Calculated properties

With LDA, we obtain for MgV4AlC2 (P-6m2) an electronic density of states near the Fermi level (within about 0.4 eV) of 0.631 states/eV per atom. With PBEsol, we obtain for ordered In4BiAs0.5P1.5 (Pm) an electronic density of states near the Fermi level (within about 0.4 eV) of 0.372 states/eV per atom, a VRH shear modulus G of 19.82 GPa, a Young's modulus (Voigt–Reuss–Hill average) of 53.19 GPa, an isotropic Poisson ratio (VRH) of 0.342, a longitudinal sound velocity v_l (polycrystalline) of 3.368 km s⁻¹ and a polycrystalline shear wave velocity of 1.650 km s⁻¹. With PBEsol, we obtain for a neutral Sc vacancy (next to 1 Au and 6 Ga) in Sc4AuGa3 (Pmm2) (supercell size: 32 atoms) an electronic density of states near the Fermi level (within about 0.4 eV) of 0.802 states/eV per atom. With r2SCAN, we obtain for Si substituting for Ga in Y2PdGa (P4/mmm) (substitution level 1/8) an electronic density of states near the Fermi level (within about 0.4 eV) of 0.528 states/eV per atom.